Simulation summary

Formula; Space group; Functional; Result
UAl2Si2; Cmmm; r²SCAN; "volume of the conventional unit cell 345.6 Å³; number of atoms in the cell 20"
Ni6Pd2Pt; C2/m; MACE-MPA-0 (machine-learned potential); volume of the conventional unit cell (Z = 2) 226.1 Å³